compound & space group & theory & result \\
\hline
TiIr3Ga2 & Cmmm & DFT (r2SCAN) & cell volume V 342.2 Å³; number of atoms in the cell 24; volume per atom 14.26 Å³ \\
TaNbC2 & P3m1 & PET-OMat-S (machine-learned potential) & volume of the unit cell 136.0 Å³; number of formula units Z 3 \\